| Crystal | Symmetry | Case | experiment | Functional | Result |
|---|---|---|---|---|---|
| monoclinic (NH4)2Pd(C2O4)2·2H2O | P21/c | - | - | HSE06 | calculated band gap 4.36 eV |
| orthorhombic RbAgSe4 | P212121 | P substitutional on Se (PSe), 4a site at x = 0.14, y = 0.36, z = 0.82, growth conditions giving the lowest defect formation energy | - | r2SCAN+rVV10 with HSE06 band edges | formation energy with Fermi level at valence band top (charge +1) 1.05 eV; formation energy with Fermi level at valence band top (charge 0) 1.53 eV; formation energy with Fermi level at valence band top (charge -1) 2.57 eV |
| rutile copper(II) fluoride | P42/mnm | - | CuF2 (P21/c): formation enthalpy = -542.7 kJ/mol (298 K) | r2SCAN+U | formation energy -1.87 eV per atom |
| In2WO6 | P212121 | - | - | r2SCAN | shear modulus 58.2 GPa; Young's modulus 156 GPa; Poisson ratio 0.34; density 7.62 g/cm³; hydrostatic bulk modulus 164 GPa; universal anisotropy index 0.16 |